Compound, Symmetry, Functional, Result
Ag2TeSe2S, Cc, r2SCAN+rVV10 and r2SCAN, electron Fröhlich coupling constant 0.584; E_b (electron polaron) 10 meV; hole polaron coupling constant (Froehlich alpha) 0.528; polaron binding energy for holes 9.0 meV; polaron effective mass m_p* (holes) 0.45 m_e; effective LO phonon energy ħω_LO 17 meV
TaI2Cl2, Immm, r2SCAN+rVV10 and r2SCAN, electron Fröhlich coupling constant 1.97; E_b (electron polaron) 44 meV; polaron mass for electrons 2.9 m_e; effective LO phonon energy ħω_LO 21 meV